Formula; Symmetry; Method; Result
Ba₂Ag₅AsSe₅S; Cm, monoclinic; SevenNet-0 (machine-learned potential); "conventional cell volume 720.5 Å³; number of atoms in the cell 28; volume per atom 25.73 Å³"
LiHf₄N₅; Immm, orthorhombic; DFT-r2SCAN; "volume of the unit cell 227.0 Å³; number of formula units Z 2"
NiAl₄; I4/m, tetragonal; DFT-PBE; cell volume (10 atoms) 146.1 Å³
Ir₂Co; Immm, orthorhombic; PET-OMat-S (machine-learned potential); volume of the unit cell (Z = 2) 79.75 Å³